We ran PBEsol on AlB2P2Sb in P3m1, #156 (remark: doubtful: the gap is so narrow that the bands may be inverted) and found that its directionally averaged hole effective mass (harmonic mean) is 0.286 m₀.

We ran r2SCAN on AuSrS2 in C2/m, #12 (remark: doubtful) and found that its directionally averaged hole effective mass (harmonic mean) is 0.839 m₀.

We ran r2SCAN on ordered BaAl0.5Ga0.5SnH in P3m1, #156 (+1.5% uniaxial strain along [0001]) and found that its directionally averaged hole effective mass (harmonic mean) is 0.120 m₀, its E(ε) − E(0) is 0.750 meV atom⁻¹ and its stress along the uniaxial loading direction (positive for tension) is 0.752 GPa.

When ZnBe3S2Te2 in P3m1, #156 is calculated with PBEsol, the directionally averaged hole effective mass (harmonic mean) is 0.325 m₀, the shear modulus (VRH average) is 39.18 GPa, the VRH-averaged elastic modulus E is 98.60 GPa, the elastic constant C11 is 119.1 GPa and the elastic constant C12 is 42.02 GPa.